First-principles data

When SrPd6Sn4 (P-6m2) is calculated with r2SCAN meta-GGA, the permittivity at 633 nm (ε1) is -2.6 and the permittivity at 633 nm (ε2) is 14. We ran r2SCAN meta-GGA on MgPd8Al2 (Immm) and found that its permittivity at 633 nm (ε1) is -5.5 and its permittivity at 633 nm (ε2) is 19. When CuAg2Au9 (P4/mmm) is calculated with r2SCAN meta-GGA, the permittivity at 633 nm (ε1) is -11 and the permittivity at 633 nm (ε2) is 2.7. When Rh2Pt6Zn (P42/mnm) is calculated with r2SCAN meta-GGA, the permittivity at 633 nm (ε1) is -20 and the permittivity at 633 nm (ε2) is 26. We ran r2SCAN meta-GGA on YPt4Ga6 (P-6m2) and found that its permittivity at 633 nm (ε1) is -11 and its permittivity at 633 nm (ε2) is 20. We ran r2SCAN meta-GGA on Ti3NbC2 (R-3m) and found that its permittivity at 633 nm (ε1) is 0.11 and its permittivity at 633 nm (ε2) is 18. We ran r2SCAN meta-GGA on Ir2Ta9S6 (P-62m) and found that its permittivity at 633 nm (ε1) is 6.3 and its permittivity at 633 nm (ε2) is 22. When LaRhAu2 (C2/c) is calculated with r2SCAN meta-GGA, the permittivity at 633 nm (ε1) is 3.4 and the permittivity at 633 nm (ε2) is 17. When Ca2Cu5Au5 (Pmmm) is calculated with r2SCAN meta-GGA, the permittivity at 633 nm (ε1) is -9.9 and the permittivity at 633 nm (ε2) is 10. When MoRu2Zn (Fm-3m) is calculated with r2SCAN meta-GGA, the permittivity at 633 nm (ε1) is 30 and the permittivity at 633 nm (ε2) is 50. When MgIn(BO3)2 (R-3) is calculated with r2SCAN meta-GGA, the permittivity at 633 nm (ε1) is 2.0 and the permittivity at 633 nm (ε2) is 1.2. When SrIrZn (Imma) is calculated with r2SCAN meta-GGA, the permittivity at 633 nm (ε1) is -5.2 and the permittivity at 633 nm (ε2) is 18. When ScNiRuAl (Pmmm) is calculated with r2SCAN meta-GGA, the permittivity at 633 nm (ε1) is -2.4 and the permittivity at 633 nm (ε2) is 20. We ran r2SCAN meta-GGA on YAu2Sn (Fm-3m) and found that its permittivity at 633 nm (ε1) is -16 and its permittivity at 633 nm (ε2) is 13. We ran r2SCAN meta-GGA on Ca2Rh5AgSi2 (P4/mbm) and found that its permittivity at 633 nm (ε1) is -5.0 and its permittivity at 633 nm (ε2) is 22. We ran r2SCAN meta-GGA on Zr5Ge3 (I4/mcm) and found that its permittivity at 633 nm (ε1) is 4.6 and its permittivity at 633 nm (ε2) is 17.